First-principles data

Crystal & Space group & Functional & Result \\
\hline
PbAl$_{2}$HfO$_{6}$ & P4/mmm & r2SCAN & cell volume V (Z = 1) 100.9 Å³ \\
LaNiAl$_{2}$ & Cmcm & r2SCAN & conventional cell volume (16 atoms) 317.4 Å³ \\
W$_{4}$MoS$_{7}$Se$_{3}$ & Cm & r²SCAN+D3(BJ) & volume of the conventional unit cell 565.2 Å³; number of atoms in the cell 30 \\
Rb$_{2}$FeIr$_{3}$As$_{4}$ & C222 & PBEsol & unit-cell volume (20 atoms) 433.9 Å³ \\
Ta$_{4}$SiS$_{8}$ & P6$_{3}$/mmc & r2SCAN & volume of the unit cell (26 atoms) 470.9 Å³ \\
Rb$_{2}$MgPu$_{3}$O$_{12}$ & P$\bar{1}$ & r²SCAN+U & unit cell volume (Z = 1) 307.8 Å³; volume per atom 17.10 Å³ \\
La$_{6}$Sn$_{3}$O$_{2}$ & I4/mmm & PBEsol & cell volume 618.0 Å³; number of formula units Z 2 \\
Hf$_{3}$GeN & Cmcm & PBEsol & cell volume V (20 atoms) 315.3 Å³ \\
Nb$_{2}$Cr$_{3}$Si & P6$_{3}$/mmc & r2SCAN & unit cell volume 164.2 Å³; number of atoms in the cell 12 \\
LaRh$_{2}$B$_{2}$N & I4/mmm & r²SCAN+rVV10 & conventional cell volume 149.9 Å³; number of formula units Z 2 \\
ordered Ga$_{0.25}$Al$_{0.75}$As & P$\bar{4}$3m & r²SCAN+rVV10 & volume of the conventional unit cell 181.1 Å³; number of atoms in the cell 8 \\
CoNiGa$_{2}$ & P4/mmm & LDA & unit-cell volume (Z = 1) 45.63 Å³; volume per atom 11.41 Å³ \\